{"formula": "TaMoO4", "sg": "No. 13", "xc": "r2SCANh", "conventional cell volume (12 atoms) [Å³]": 139.8}
{"formula": "EuAuZn2Ge", "sg": "No. 42", "xc": "MACE-MPA-0 (machine-learned potential)", "unit-cell volume [Å³]": 412.3, "number of formula units Z": 4, "volume per atom [Å³]": 20.61}
{"formula": "MnPd3Zn4", "sg": "P4/mmm", "xc": "r²SCAN", "volume of the conventional unit cell (8 atoms) [Å³]": 112.9}
{"formula": "copper metavanadate", "sg": "No. 2", "xc": "HSE", "conventional cell volume [Å³]": 118.3, "number of atoms in the cell": 9, "volume per atom [Å³]": 13.15}